Calculated properties

According to PBEsol, cubic Zn₄SeO₃ [P4̄3m] has an average linear thermal expansion coefficient at 300 K of 6.134 ppm/K, a mode-averaged Grüneisen parameter at T = 300 K of 0.828, a constant-pressure heat capacity at 300 K of 172.96 J/(mol K) and a S at 298.15 K of 213.84 J/(mol K).